r2SCAN+rVV10 gives monoclinic C2H6N6 [#14] a calculated lowest direct bandgap of 4.18 eV.

r2SCAN+rVV10 predicts that a-Sb46Se54 (remark: a learned potential made the glass) has a mass density of 5.34 g/cm³.